DFT results

## CaIr<sub>2</sub>O<sub>5</sub> [Pm]
r2SCAN meta-GGA results
unit-cell volume: 721.9 Å³
number of atoms in the cell: 64